DFT results

Task: estimate the r2SCAN+rVV10 shifted to the HSE06 gap result for RbY5Se8 (C2/m, monoclinic).
Answer: refractive index n for 589 nm light polarised at 15° to the c axis 2.51, index of refraction at 589 nm along a principal axis tilted 29° from a 2.58 and index of refraction along b at a wavelength of 589 nm 2.64